{"formula": "C12H11BrO2", "sg": "#4", "xc": "r2SCAN+rVV10", "shortest C–H distance [Å]": 1.08, "shortest C–O distance [Å]": 1.23, "distance between nearest carbon atoms [Å]": 1.36, "shortest C–Br distance [Å]": 1.90}
{"formula": "NbMnB2", "sg": "#62", "xc": "r²SCAN", "distance between nearest boron atoms [Å]": 1.81, "shortest Mn–B distance [Å]": 2.08, "shortest Nb–B distance [Å]": 2.42}
{"formula": "Ti3GaC", "sg": "#65", "xc": "r²SCAN", "shortest Ti–C distance [Å]": 2.05, "shortest Ti–Ga distance [Å]": 2.88}
{"formula": "Cs2USe3", "sg": "#63", "xc": "r2SCAN+rVV10", "shortest U–Se distance [Å]": 2.64, "shortest Cs–Se distance [Å]": 3.59}
{"formula": "Sc6CoRu", "sg": "#139", "xc": "r²SCAN", "shortest Sc–Co distance [Å]": 2.75, "shortest Sc–Ru distance [Å]": 2.75, "distance between nearest scandium atoms [Å]": 3.02}
{"formula": "NH4Fe(HCO2)Cl2", "sg": "C2/c", "xc": "r2SCAN+U+rVV10", "shortest N–H distance [Å]": 1.03, "shortest H–C distance [Å]": 1.10, "shortest C–O distance [Å]": 1.26, "shortest Fe–O distance [Å]": 2.08, "shortest H–Cl distance [Å]": 2.40}
{"formula": "Pd5RhTe12", "sg": "C2/m", "xc": "r2SCAN+rVV10", "shortest Rh–Te distance [Å]": 2.65, "shortest Pd–Te distance [Å]": 2.69}
{"formula": "Na3VOS3", "sg": "#36", "xc": "r²SCAN", "shortest V–O distance [Å]": 1.65, "shortest V–S distance [Å]": 2.17, "shortest Na–O distance [Å]": 2.30}
{"formula": "Rb2ScGaI6", "sg": "#148", "xc": "r2SCAN+rVV10", "shortest Sc–I distance [Å]": 2.89, "shortest Ga–I distance [Å]": 3.16, "shortest Rb–I distance [Å]": 3.65}
{"formula": "Ba2AgNpSe5", "sg": "#36", "xc": "r2SCAN+rVV10", "shortest Ag–Se distance [Å]": 2.56, "shortest Np–Se distance [Å]": 2.69, "shortest Ba–Se distance [Å]": 3.15}
{"formula": "MnTa2O6", "sg": "#162", "xc": "r2SCAN+U", "shortest Ta–O distance [Å]": 1.99, "shortest Mn–O distance [Å]": 2.24}
{"formula": "AuHf4N2S", "sg": "#187", "xc": "r²SCAN", "shortest Hf–N distance [Å]": 2.24, "shortest Hf–S distance [Å]": 2.62, "shortest Au–Hf distance [Å]": 2.90}